Computed values

Calculations on Nb7Au in P4/mmm with r2SCAN+SOC yield a V/N of 17.9 Å³ per atom. Calculations on Ba3MgPa2O9 in P-3m1 with r2SCAN yield an electron effective mass m_n* (density of states) of 16 m_0, a conduction band effective density of states N_c at 300 K of 1.6e+21 cm⁻³, an energy offset of the second conduction band from the first of 0.00 eV, a valence-band hole effective mass of 2.2 m_0, a hole DOS mass m_dh of 4.1 m_0 and an effective density of states in the valence band at 300 K of 2.1e+20 cm⁻³. Calculations on MgNi2Si2 in Cmcm with r2SCAN yield a NN Ni–Si separation of 2.26 angstrom and a NN Mg–Ni separation of 2.72 angstrom. With r2SCAN+rVV10, we obtain for Au2RuF8 in P-1 a NN Ru–F separation of 1.86 angstrom and a NN Au–F separation of 1.98 angstrom. With r2SCAN+rVV10, we obtain for RbKPtSe2 in Imm2 a magnitude of C_Q(K) of 1.76 MHz, a maximum potassium nuclear quadrupole resonance (NQR) frequency of 1.02 MHz, a Se-site V_zz of -23.3 ×10²¹ V/m² and an asymmetry parameter of the electric field gradient at Se of 0.43. Calculations on Y4CSe3 in Cmmm with r2SCAN yield a density of electronic states at ε_F of 0.29 per eV per atom. With r2SCAN+U, we obtain for Li3V5O10 in P-1 a formation energy of -2.45 eV atom⁻¹. With r2SCAN, we obtain for TmMgSn in I4/mmm (remark: metallic, and in good metals electrons carry most of the heat) a B/G of 1.50, a longitudinal sound velocity of 4.16 km/s, a sound velocity v_T (shear mode) of 2.47 km/s, a Debye sound velocity v_D of 2.74 km/s, a Debye temperature T_D of 280 K and a κ_ph,min of 0.60 W/m-K.